Computed values

formula, space group, method, result
VNiAu, I4mm, r²SCAN+SOC, MAE density 3.24 MJ/m³; E_MAE 0.84 meV per magnetic atom
Zr₄Ni₃Pt, Pmm2, DFT-r2SCAN, imaginary part of the dielectric constant due to interband transitions at 0.5 eV 68; imaginary part of the dielectric constant due to interband transitions at 0.75 eV 58; imaginary part of the dielectric constant due to interband transitions at 1 eV 43; imaginary part of the dielectric constant due to interband transitions at 1.25 eV 33; imaginary part of the dielectric constant due to interband transitions at 1.5 eV 26; imaginary part of the dielectric constant due to interband transitions at 2 eV 20
Y₃CoGa₃, C2/m, DFT-r2SCAN, Bader volume averaged over Y sites 17.4 Å3; Bader volume averaged over Co sites 19.1 Å3; Bader volume averaged over Ga sites 26.7 Å3
ordered Mg₀.₂₅Hg₀.₇₅Te, P4̄3m, r²SCAN+rVV10, crystal elongation from the Wulff construction 1; flatness of the Wulff construction 1; average surface energy of the equilibrium crystal shape 0.247 J m-2; formation energy of a 5 nm nanoparticle -0.295 eV/atom